DFT results

With r2SCAN+U, we obtain for Ag3In2O12V3 (Ia-3d) (temperature: 300) a phonon thermal conductivity in the c direction at 300 K from the BTE with r2SCAN+U force constants of 1.10 W m-1 K-1.